Calculated properties

With HSEsol, we obtain for trigonal MgAl2Se4 [P3m1, trigonal] a total magnetic moment of 0.00 μB/formula unit.